With r2SCAN+U, we obtain for cryolite-type CuNa3F6 a volume of the conventional unit cell of 238.6 Å³ and a number of formula units Z of 2.
With HSE12s, we obtain for Li4TiS4 (I-42m) a volume of the conventional unit cell (18 atoms) of 368.0 Å³ and a volume per atom of 20.44 Å³.
With optB88-vdW, we obtain for rhombohedral Bi2Se3 a volume of the conventional unit cell (hexagonal axes) of 442.8 Å³ and a number of formula units Z of 3.
With DFT-r2SCAN, we obtain for Ga9Hf2Mg (P4/mmm, no. 123) a volume of the conventional unit cell (Z = 1) of 204.2 Å³ and a volume per atom of 17.02 Å³.
Calculations on B3 AlSb with DFT-PBEsol yield a volume of the conventional unit cell of 233.4 Å³ and a number of formula units Z of 4.
Calculations on CdAu2Y (Fm-3m, no. 225) with DFT-r2SCAN yield a volume of the conventional unit cell (16 atoms) of 332.9 Å³.
With MEAM (force field), we obtain for hexagonal close-packed Ti a volume of the conventional unit cell (2 atoms) of 35.22 Å³ and a volume per atom of 17.61 Å³.
Calculations on AlMoNbTi (P4mm, no. 99) with DFT-r2SCAN yield a volume of the conventional unit cell of 65.60 Å³ and a number of formula units Z of 1.
With PET-OMat-S (machine-learned potential), we obtain for Cu2Au9Mn (P4/mmm, no. 123) a volume of the conventional unit cell (12 atoms) of 201.0 Å³.
With DFT-PBEsol, we obtain for Zr2Cu (C2/m, no. 12) a volume of the conventional unit cell of 225.6 Å³, a number of formula units Z of 4 and a volume per atom of 18.80 Å³.
Calculations on GaCuV2 (P2_1/m, no. 11) with DFT-r2SCAN yield a volume of the conventional unit cell (Z = 2) of 105.3 Å³ and a volume per atom of 13.16 Å³.
Calculations on NbAsSe (Immm, no. 71) with DFT-r2SCAN yield a volume of the conventional unit cell of 228.4 Å³, a number of atoms in the cell of 12 and a volume per atom of 19.03 Å³.